r²SCAN gives Hg4S2SeTe (space group #8) a unit cell volume of 465.0 Å³ and a number of formula units Z of 2.

r2SCAN+rVV10 gives mercury(II) amidochloride (space group #51) a unit cell volume of 149.4 Å³ and a number of atoms in the cell of 10.